Calculated properties

Formula, Space group, Functional, Formation energy per atom [eV atom⁻¹]
LaCd, Pmma, r2SCAN, -0.4